Calculated properties

compound  symmetry  system  theory  result
CuAgWS4  I222, No. 23  -  DD-r²SCANH  theoretical energy band gap 2.55 eV
InSbTe3  R3m, No. 160  +4.5% shear deformation between [1-100] and [0001]  r²SCAN+D3(BJ)  minimum optical phonon frequency ω_min at the Γ point (imaginary modes negative) 28.00 1/cm
KB5O7(OH)2  P21/c  -  r²SCAN shifted to the HSE06 gap  n(589 nm) at 4° from the a axis 1.49; RI at 589 nm (along b) 1.51; n(589 nm) nearly ⊥ ab 1.56
LiMgIn  P63/mmc  -  r²SCAN+rVV10  volume per atom 21.4 Å3/atom